Computed values

Ca2Ga4Ir3Ru in #115
functional: r2SCAN meta-GGA
electric field gradient Vzz at Ca: 0.07 ×10²¹ V/m²
Ca-site field-gradient asymmetry parameter: 0.51
magnitude of CQ(Ca): 0.071 MHz
highest Ca NQR frequency: 0.015 MHz
electric field gradient Vzz at Ru: 7.61 ×10²¹ V/m²
Ru-site field-gradient asymmetry parameter: 0.00

Al2C in P-3m1
functional: PET-OMat-S (machine-learned potential)
atomic volume: 15.4 A^3/atom

CdPbRb2Te4 in #132
functional: DFT (PBEsol)
total-energy difference E − E(ordered I-42m): 28.81 meV/atom

AlMo4Se8 in F-43m
functional: r2SCAN meta-GGA
magnetization M: 0.08 μB/atom

Hf2Ni4Sb4Ti in #121
functional: HSE06 with spin–orbit coupling
intrinsic Seebeck coefficient along the a axis at 600 K: 264 μV K⁻¹
intrinsic Seebeck coefficient along the a axis at 900 K: 125 μV K⁻¹
c-axis Seebeck coefficient αc (undoped, T = 600 K): -703 μV K⁻¹
c-axis Seebeck coefficient αc (undoped, T = 900 K): -404 μV K⁻¹

AlAu2CaZn in #119
functional: r2SCAN meta-GGA
magnitude of CQ(Zn): 0.239 MHz
highest Zn NQR frequency: 0.072 MHz
electric field gradient Vzz at Al: -1.01 ×10²¹ V/m²
Al-site field-gradient asymmetry parameter: 0.00
magnitude of CQ(Al): 3.59 MHz
highest Al NQR frequency: 1.08 MHz

NaRb3S8Th3 in #166
functional: r2SCAN+rVV10
electron effective mass in the ab plane: 1.3 m0
c-axis electron effective mass: 1.2 m0

AuCuLi2Te2 in #187
functional: DFT (PBEsol)
lowest ω_opt(Γ) (< 0 if imaginary): -80.54 cm-1

Cd2MgS6Zn3 in #156
functional: r2SCAN+D3(BJ)-ATM
conduction-band effective mass: 0.20 m0

CuNiO4Rb2 in #43
functional: r2SCAN+U
conduction-band effective mass: 2.00 m0

NaGaO2 in Pna21
functional: derived from HSE06, and from the study of self-trapping (r2SCAN, with the carrier's self-interaction removed), with any spin-orbit correction
calculated Eg (incl. any SOC shift) − STH level depth: 2.81 eV

Ti8FeAu3 in P4/mmm
functional: r2SCAN meta-GGA
calculated band gap with SOC: 0.00 eV

Co3Si4 in #62
functional: r2SCAN meta-GGA
spectral reflectance R(λ) at 450 nm: 45 %
spectral reflectance R(λ) at 550 nm: 46 %
spectral reflectance R(λ) at 633 nm: 49 %
spectral reflectance R(λ) at 650 nm: 49 %

C8H9NSe in P-1
functional: r2SCAN meta-GGA
calculated smallest direct gap: 2.293 eV

Au2Bi2Sb in #166
functional: r2SCAN+rVV10
compression modulus: 81 GPa

AlCaMg in #74
functional: AM05
DOS within ~0.2 eV of EF: 0.588 states/eV per atom

YTa7O19 in P-6c2
functional: DFT (PBEsol)
remark: without LO-TO splitting
highest optical phonon frequency at Γ: 974 cm-1

double perovskite La2NaO6Os(001), terminated by half a plane of La over O
functional: r2SCAN meta-GGA
surface energy σ: 1.52 J/m²

BaMgAl2Si in Imm2, (010) surface, 9.2 Å film
functional: DFT (PBEsol)
remark: doubtful
DOS within ~0.2 eV of EF: 0.586 states/eV per atom

InPd2Sr in #194, +1% uniaxial strain along [11-20]
functional: PET-OMat-S (machine-learned potential)
total energy per atom referenced to zero strain: 0.602 meV/atom
uniaxial normal stress (compression negative): 0.799 GPa

a-HfO2 with a LaSn overlayer
functional: r2SCAN with HSE06 band edges
remark: a learned potential made the glass; doubtful
p-type barrier height: 4.534 eV

Mg3Au2Al7 in R-3m
functional: r2SCAN meta-GGA
shortest Al–Al distance: 2.64 Å
closest Au–Al contact distance: 2.64 Å
closest Mg–Al contact distance: 3.11 Å
closest Mg–Au contact distance: 3.16 Å

O12Sr4Ta3V in #229
functional: r2SCAN+U
lightness (L*): 40
a*: 22
b*: 27
C*: 35

CoZr3 in #63
functional: EAM (force field)
remark: doubtful: it relaxed to a cell whose proportions differ from the given one's by over 8%
lowest ω_opt(Γ) (< 0 if imaginary): 73.92 cm-1

CaMg5Se6(131) in #12, terminated by CaMg5Se5 over Se
functional: r2SCAN meta-GGA
outward relaxation of surface Se atoms relative to the slab center: 0.07 Å
outward relaxation of surface Mg atoms relative to the slab center: -0.18 Å
outward relaxation of surface Ca atoms relative to the slab center: 0.05 Å

AgIn2PSe2 in I-4m2, at 300 K
functional: r2SCAN+rVV10
median mean free path of heat carriers: 8.0 nm
median group velocity vg of the heat carriers: 1.3 km/s
median τ of heat-carrying phonons: 5.9 ps

Al5Ru in #123
functional: MS2
remark: doubtful
DOS within ~0.2 eV of EF: 0.299 states/eV per atom

CaGeIrO6 in #163
functional: r2SCAN meta-GGA
mean force-constant self-term for Ca: 104 N/m
mean force-constant self-term for Ge: 371 N/m
mean force-constant self-term for Ir: 780 N/m
mean force-constant self-term for O: 240 N/m

Al2BaGeSi in #156
functional: r2SCAN meta-GGA
imaginary dielectric function ε2 (interband only) at 0.5 eV: 1.1
imaginary dielectric function ε2 (interband only) at 0.75 eV: 0.90
imaginary dielectric function ε2 (interband only) at 1 eV: 8.0
imaginary dielectric function ε2 (interband only) at 1.25 eV: 13
imaginary dielectric function ε2 (interband only) at 1.5 eV: 10
imaginary dielectric function ε2 (interband only) at 2 eV: 8.5

Ba2Bi2Sn in #71
functional: r2SCAN meta-GGA
DOS within ~0.2 eV of EF: 0.436 states/eV per atom

BaCrO10Si4 in #130
functional: r2SCAN+U
magnetization M: 0.00 μB/atom

Rh3Pt3Au2Zn4 in I4/mmm, -1.6% uniaxial strain along [001]
functional: DFT (PBEsol)
lowest ω_opt(Γ) (< 0 if imaginary): 71.41 cm-1